Q: What does r²SCAN+rVV10 give for P4mm PbTiO3(100) on P-3m1 SrMg2Bi2(0001)?
A: The work of separation is 1.36 J/m^2 and the closest atomic contact across the interface is 2.03 Å.

Q: What does G0W0 with spin-orbit coupling give for TeS$_2$ in P-3m1?
A: The theoretical VBM–CBM gap is 0.44 eV.

Task: estimate the DFT (r2SCAN) result for Sr$_2$Ga$_2$SiO$_7$ in P2$_1$.
Answer: root-mean-square displacement of silicon atoms along a at 298 K 0.070 Å, rms vibrational amplitude of Si in the b direction at 298 K 0.070 Å, √⟨u_c²⟩ of Si at 298 K 0.070 Å, root-mean-square displacement of oxygen atoms along a at 298 K 0.086 Å, rms vibrational amplitude of O in the b direction at 298 K 0.097 Å and √⟨u_c²⟩ of O at 298 K 0.097 Å

Task: estimate the HSE06 with r²SCAN's spin-orbit shift result for MoTeS on ZrSSe.
Answer: theoretical band gap of the bottom layer 1.376 eV and theoretical band gap of the top layer 1.490 eV

Task: estimate the DFT (r2SCAN) result for Ca$_3$Cu$_8$Ga$_3$ in C2/m.
Answer: formation energy from the elements -0.21 eV per atom

Q: What does r²SCAN+rVV10 give for titanium dioxide (100) (P4$_2$/mnm) grown on lead chloride (100), lattice match 2?
A: The work of separation is 0.394 J/m^2, the closest atomic contact across the interface is 2.55 Å and the interfacial dipole is 0.176 eV.

Task: estimate the hybrid DFT (HSE06) result for C$_{16}$H$_{10}$F$_4$O$_2$S$_2$ in C2/c.
Answer: theoretical VBM–CBM gap 3.52 eV

Task: estimate the DFT (r2SCAN) result for PuMg$_2$As$_2$ in P-3m1.
Answer: formation energy from the elements -1.00 eV per atom

Task: estimate the r²SCAN+rVV10 result for CdBiSb in P1.
Answer: stiffness matrix element C$_{44}$ 27.1 GPa, stiffness matrix element C$_{55}$ 15.1 GPa, stiffness matrix element C$_{66}$ 13.9 GPa, stiffness matrix element C$_{14}$ -1.6 GPa, stiffness matrix element C$_{15}$ -5.0 GPa and stiffness matrix element C$_{16}$ -4.4 GPa

Task: estimate the DFT (r2SCAN) result for ThNiSiH in P3m1.
Answer: L* value 72, CIELAB a* -3, CIE b* -3 and C* (CIELAB color) 4

Task: estimate the DFT (r2SCAN) result for ordered Hf$_{0.2}$Zr$_{0.8}$Fe in P4/mmm (remark: metallic, and in good metals electrons carry most of the heat).
Answer: B/G 2.10, speed of longitudinal sound waves 4.96 km s⁻¹, speed of sound (transverse waves) 2.68 km s⁻¹, Debye sound velocity v$_D$ 2.99 km s⁻¹, Θ$_D$ 353 K and κ$_L$,min 0.90 W m-1 K-1

Q: What does DFT (r2SCAN) give for Y2HfAl9 in P4/mmm?
A: The Y 4d orbital occupancy per atom is 2.7, the occupied Y 4d band centre relative to E$_F$ is -2.56 eV, the Hf 5d orbital occupancy per atom is 3.5, the occupied Hf 5d band centre relative to E$_F$ is -2.76 eV, the Al 3p orbital occupancy per atom is 2.0 and the occupied Al 3p band centre relative to E$_F$ is -3.56 eV.

Q: What does HSE06 + SOC give for Ni2In-type CaH$_2$ in P6$_3$/mmc?
A: The intrinsic σ/τ at 900 K is 0.00083 ×10¹⁸ per Ω m s.

Q: What does DFT (r2SCAN) give for LaMgIr in Pnma?
A: The L* value is 77, the CIELAB a* is -2, the CIE b* is 0.00 and the C* (CIELAB color) is 2.

Q: What does PET-OMat-S (machine-learned potential) give for Ti$_2$V$_4$CN$_5$ in P3m1?
A: The bulk modulus B is 310 GPa.

Task: estimate the r²SCAN+U result for AgTi(SO$_4$)$_2$ in C2/m.
Answer: stiffness matrix element C$_{11}$ 88.6 GPa, stiffness matrix element C$_{12}$ 47.2 GPa, stiffness matrix element C$_{13}$ 27.5 GPa, stiffness matrix element C$_{22}$ 155 GPa, stiffness matrix element C$_{23}$ 43.9 GPa and stiffness matrix element C$_{33}$ 50.1 GPa

Q: What does r²SCAN, from the optical spectrum give for Lu6Zn23 in Fm-3m?
A: The plasma frequency of the conduction electrons is 3.40 eV.

Q: What does DFT (r2SCAN) give for a zinc substitutional on palladium (12-fold site) in Pd$_5$InSb in P4/mmm (1/20 substitution)?
A: The unit cell dimension a is 4.073 Å, the length of lattice vector c is 7.308 Å, the average of the 12 shortest interatomic distances from the doping site is 2.827 Å and the relative change in volume per atom is 0.211 %.

Task: estimate the r²SCAN + SOC result for Cu2ZrTe2Se in C2/m (remark: The undoped crystal's own electrons and holes change the coefficient by 10 μV/K or more up to 10¹⁸ per cm³ at 300 K, up to 10¹⁹ at 600 K and up to 10²⁰ at 900 K, and the second set's often at heavier doping and lower temperature too. Those values hang on the gap, and on giving electrons and holes the same relaxation time. r2SCAN usually makes a gap too narrow. HSE06 gives these bands a gap of 0.60 eV).
Answer: intrinsic Seebeck coefficient at 300 K 174 μV/K, intrinsic Seebeck coefficient at 600 K 86 μV/K and intrinsic Seebeck coefficient at 900 K 59 μV/K

Q: What does r²SCAN+rVV10 with HSE06 band edges give for a phosphorus substitutional on silicon in Ag$_2$CdSiTe$_4$ in I-42m (in the growth regime where the defect forms most readily)?
A: The E$_{form}$ (E$_F$ at midgap) is 1.33 eV.

Task: estimate the DFT (r2SCAN) result for YWAs$_3$ in P2$_1$/m.
Answer: average volume per atom 30.1 A^3/atom

Task: estimate the r²SCAN+SOC result for In4NAs2Sb in P3m1.
Answer: D(E) averaged from about 0.2 eV below to about 0.2 eV above E$_F$ 0.097 states/eV per atom

Q: What does DFT (r2SCAN) give for a neutral silicon vacancy defect in Cu$_2$MgSiS$_4$ in Pmn2$_1$ (silicon chemical potential at its upper limit)?
A: The unrelaxed defect formation energy is 5.32 eV.

Task: estimate the DFT (r2SCAN) result for the (101) surface plane of SrCoGa$_4$ in Pmma (terminated by a half layer of Ga, with Sr beneath).
Answer: specific surface energy 1.13 J/m^2